According to DFT-PBEsol, tetragonal MnPtZn$_2$ [P4/mmm] (under 2.5 GPa pressure) has a density of states within about 0.2 eV of the Fermi level of 0.585 states/eV per atom, a mean Fermi velocity of 4.739 10⁵ m/s, a spin polarisation near the Fermi level of -49.91 % and a largest spin moment on one atom of 3.364 μB.

At the revTPSS level, cubic NbCoNiAl [F$\bar{4}$3m] (ε$_{biax}$ = -1.5% in the (001) plane) shows a density of states within about 0.2 eV of the Fermi level of 0.779 states/eV per atom, a mean Fermi velocity of 2.487 10⁵ m/s, a spin polarisation near the Fermi level of -48.74 %, a largest spin moment on one atom of 0.870 μB, an energy relative to the unstrained cell of 1.090 meV/atom and a mean in-plane stress, positive in tension of -0.764 GPa.

At the optB86b-vdW level, cubic TaNiCo$_4$ [F$\bar{4}$3m] shows a density of states within about 0.2 eV of the Fermi level of 1.771 states/eV per atom, a spin polarisation near the Fermi level of -65.83 % and a largest spin moment on one atom of 0.938 μB.

At the r2SCAN+SOC level, orthorhombic SrCuZn$_2$In [Imm2] (keeping the SrAgZn$_2$In lattice) shows a density of states within about 0.2 eV of the Fermi level of 0.535 states/eV per atom.

At the DFT (LDA) level, orthorhombic ordered W$_{0.5}$Mo$_{0.5}$C [Amm2] shows a density of states within about 0.2 eV of the Fermi level of 0.194 states/eV per atom.

According to DFT-PBEsol, tetragonal dinickel phosphide [I4/mcm] (keeping the Ni$_2$B lattice) has a density of states within about 0.2 eV of the Fermi level of 0.287 states/eV per atom.

According to optB88-vdW, cubic ScZrIrAg [F$\bar{4}$3m] has a density of states within about 0.2 eV of the Fermi level of 0.830 states/eV per atom and a mean Fermi velocity of 3.199 10⁵ m/s.

At the DFT-r2SCAN level, monoclinic ordered La$_3$As$_{1.5}$P$_{0.5}$ [Cm] shows a density of states within about 0.2 eV of the Fermi level of 0.737 states/eV per atom.

According to r2SCAN+SOC, tetragonal TiPt$_6$Pd [P4/mmm] (under 15 GPa pressure) has a density of states within about 0.2 eV of the Fermi level of 0.839 states/eV per atom.

According to DFT-PBEsol, tetragonal BaAuMg$_2$Si [I4mm] has a density of states within about 0.2 eV of the Fermi level of 0.400 states/eV per atom, a shear modulus (Hill average) of 30.74 GPa, a Young's modulus (Hill average) of 77.77 GPa, an elastic constant C11 of 99.44 GPa, an elastic constant C12 of 22.62 GPa and an elastic constant C13 of 41.47 GPa.

At the WC level, tetragonal Si$_7$C [P$\bar{4}$m2] (ε$_{biax}$ = +0.5% in the (001) plane) shows a density of states within about 0.2 eV of the Fermi level of 0.045 states/eV per atom.

According to DFT (LDA), cubic V$_2$MoFe [Fm$\bar{3}$m] has a density of states within about 0.2 eV of the Fermi level of 0.595 states/eV per atom.

At the vdW-DF3-opt2 level, trigonal BaLaCu$_2$Sb$_2$ [P$\bar{3}$m1] shows a density of states within about 0.2 eV of the Fermi level of 0.588 states/eV per atom.

At the r2SCAN+rVV10 level, tetragonal Ti$_4$MnAg$_3$ [P4/mmm] shows a density of states within about 0.2 eV of the Fermi level of 0.723 states/eV per atom, a spin polarisation near the Fermi level of 5.25 % and a largest spin moment on one atom of 0.999 μB.

At the DFT-PBEsol level, In4HgSeTe2 [P2/m] shows a density of states within about 0.2 eV of the Fermi level of 0.401 states/eV per atom.

At the DFT-HSE06 level, orthorhombic AgAuIn$_2$ [Amm2] (remark: doubtful: the k-mesh, or the interpolation on it, may be too coarse) shows a density of states within about 0.2 eV of the Fermi level of 0.278 states/eV per atom and a mean Fermi velocity of 11.96 10⁵ m/s.

According to DFT-r2SCAN, hexagonal Hf$_4$Si$_2$AsS [P$\bar{6}$m2] has a density of states within about 0.2 eV of the Fermi level of 0.317 states/eV per atom.

At the r2SCAN+D3(BJ) level, NbCdBr4 [C2/m] shows a density of states within about 0.2 eV of the Fermi level of 0.592 states/eV per atom.

At the DFT-r2SCAN level, a (010) slab of orthorhombic YRhGa [Pnma] (6.4 Å thick film) shows a density of states within about 0.2 eV of the Fermi level of 0.522 states/eV per atom.

According to rSCAN, ZrNiGe [P4/nmm] has a density of states within about 0.2 eV of the Fermi level of 0.483 states/eV per atom.

At the rVV10 level, TaWSe3S [Pm] shows a density of states within about 0.2 eV of the Fermi level of 0.537 states/eV per atom, a shear modulus (Hill average) of 31.38 GPa, a Young's modulus (Hill average) of 78.21 GPa and a Poisson's ratio (Hill average) of 0.246.

According to rev-vdW-DF2, CdSiN2 [I-4m2] (on the lattice of CdCN2) has a density of states within about 0.2 eV of the Fermi level of 0.081 states/eV per atom.

According to DFT-PBEsol, bismuth-I (uniaxial [11$\bar{2}$0] strain of +0.75%) (remark: doubtful: the k-mesh, or the interpolation on it, may be too coarse) has a density of states within about 0.2 eV of the Fermi level of 0.113 states/eV per atom.

According to DFT-PBEsol, Y2C electride [R-3m] has a density of states within about 0.2 eV of the Fermi level of 0.931 states/eV per atom, a mean Fermi velocity of 2.296 10⁵ m/s, a shear modulus (Hill average) of 27.35 GPa, a Young's modulus (Hill average) of 71.60 GPa, an elastic constant C11 of 143.3 GPa and an elastic constant C12 of 51.09 GPa.

At the DFT (LDA) level, cubic CrFeCoSi [F$\bar{4}$3m] shows a density of states within about 0.2 eV of the Fermi level of 0.813 states/eV per atom, a mean Fermi velocity of 1.492 10⁵ m/s, a spin polarisation near the Fermi level of 87.58 % and a largest spin moment on one atom of 1.465 μB.

According to DFT-HSE06, trigonal NbWSiC$_3$ [P3m1] has a density of states within about 0.2 eV of the Fermi level of 0.287 states/eV per atom.

According to HSE06+D3(BJ), 3R-niobium disulfide [R3m] (ε$_{biax}$ = +1% in the (0001) plane) has a density of states within about 0.2 eV of the Fermi level of 0.733 states/eV per atom, a mean Fermi velocity of 2.870 10⁵ m/s, an energy relative to the unstrained cell of 2.933 meV/atom and a mean in-plane stress, positive in tension of 2.705 GPa.

According to DFT-r2SCAN, a (001) slab of monoclinic Ba$_2$Cu$_4$Zn$_5$ [C2/m] (6.2 Å thick film) (remark: doubtful) has a density of states within about 0.2 eV of the Fermi level of 0.601 states/eV per atom.

At the DFT-r2SCAN level, a (11$\bar{2}$0) slab of hexagonal Mo$_4$InGeC$_2$ [P$\bar{6}$m2] (7.8 Å thick film) shows a density of states within about 0.2 eV of the Fermi level of 0.604 states/eV per atom.

According to DFT-PBEsol, Mo2N [P42/mnm] (on the lattice of V2N) has a density of states within about 0.2 eV of the Fermi level of 0.580 states/eV per atom.

At the DFT (LDA) level, rock-salt cadmium oxide shows a density of states within about 0.2 eV of the Fermi level of 0.202 states/eV per atom, a mean Fermi velocity of 2.438 10⁵ m/s, a shear modulus (Hill average) of 51.34 GPa, a Young's modulus (Hill average) of 139.5 GPa, an energy relative to the wurtzite structure of -66.86 meV/atom and a Poisson's ratio (Hill average) of 0.359.

At the DFT-r2SCAN level, rhombohedral zirconium monophosphide [R3m] shows a density of states within about 0.2 eV of the Fermi level of 0.225 states/eV per atom, a mean Fermi velocity of 3.538 10⁵ m/s, a Drude plasma energy (mean over directions) of 1.947 eV, a Drude plasma energy (in the basal plane) of 2.169 eV, a Drude plasma energy (along c) of 1.400 eV and a resistivity times mean free path, ρλ (mean over directions) of 47.94 10⁻¹⁶ Ω m².